Simulation summary

DFT-LDA predicts that MgTiAgTl [F-43m, No. 216] has a volume of the unit cell (Z = 4) of 288.4 Å³.
DFT (PBEsol) gives SnGe2SeTe2 [Cm] a cell volume (Z = 2) of 315.0 Å³.
r2SCAN meta-GGA gives MgRuCoSi [F-43m, No. 216] a unit-cell volume (Z = 4) of 195.9 Å³.
DFT (PBEsol) predicts that IrPtGe [P-62m, No. 189] has a unit cell volume (Z = 3) of 134.4 Å³.
DFT (PBEsol) predicts that TiNb [Fd-3m] has a cell volume of 272.0 Å³ and a number of formula units Z of 8.
HSE06 hybrid DFT gives ZrTi2MoZn2 [Cmmm, No. 65] a conventional cell volume (Z = 2) of 200.2 Å³.
DFT (PBEsol) predicts that Ta3NbIr8 [P1, No. 1] has a cell volume V of 181.6 Å³, a number of formula units Z of 1 and a volume per atom of 15.13 Å³.
r2SCANh predicts that Mg7Be8InS16 [P-4] has a unit cell volume of 1178 Å³ and a number of formula units Z of 2.
MS2 predicts that CuBiOTe [P4/nmm] has a volume of the unit cell (8 atoms) of 151.6 Å³ and a volume per atom of 18.95 Å³.
HSE06 hybrid DFT gives Bi2Se2Te [I4/mmm, No. 139] a volume of the unit cell (10 atoms) of 300.4 Å³ and a volume per atom of 30.04 Å³.
DFT (PBEsol) predicts that SnSi8C [R3m, No. 160] has a cell volume (hexagonal axes) of 577.5 Å³, a number of formula units Z of 3 and a volume per atom of 19.25 Å³.
PET-OMAD-S (machine-learned potential) predicts that cubic SrSnO3 [Pm-3m] has a cell volume of 66.86 Å³ and a number of formula units Z of 1.
OFR2 gives Cd3WN4 [I-42m, No. 121] a cell volume of 243.8 Å³, a number of formula units Z of 2 and a volume per atom of 15.24 Å³.
DFT-LDA predicts that Bi3AlO6 [R3, No. 146] has a unit-cell volume (hexagonal axes, 30 atoms) of 415.6 Å³ and a volume per atom of 13.85 Å³.
GFN1-xTB (tight binding) gives ordered Si0.5Sn0.5 [Imm2, No. 44] a cell volume (12 atoms) of 325.2 Å³ and a volume per atom of 27.10 Å³.
r2SCAN meta-GGA gives NaBaNb2O6 [P4/mmm, No. 123] a volume of the conventional unit cell (Z = 1) of 130.9 Å³.
r2SCAN+rVV10, at 300 K with vibrations predicts that fluorite-type SrCl2 has a cell volume V (12 atoms) of 342.7 Å³ and a volume per atom of 28.56 Å³.
HSE06 hybrid DFT predicts that CuAl2PTe2 [I-4m2, No. 119] has a volume of the conventional unit cell (12 atoms) of 299.5 Å³ and a volume per atom of 24.96 Å³.
r2SCAN meta-GGA gives Ba7Zn8W(CO3)8F16 [P1, No. 1] a unit cell volume of 807.7 Å³ and a number of atoms in the cell of 64.
rVV10 predicts that K3CdB5O10 [P2_1/c, No. 14] has a unit cell volume (Z = 4) of 1032 Å³.
DFT (PBE) gives Ba3CdSn4O12 [Pmm2, No. 25] a unit-cell volume (20 atoms) of 293.4 Å³.
DFT (PBEsol) predicts that Cs2TaBr6 [Fm-3m] has a unit cell volume (Z = 4) of 1205 Å³.
rVV10 predicts that AuSH [P-1, No. 2] (remark: doubtful: it relaxed to a cell whose proportions differ from the given one's by over 8%) has a unit cell volume of 116.2 Å³, a number of formula units Z of 2 and a volume per atom of 19.36 Å³.
PBE+D3(BJ) gives HgAgBrI [P3m1, No. 156] a volume of the conventional unit cell of 355.0 Å³, a number of atoms in the cell of 12 and a volume per atom of 29.58 Å³.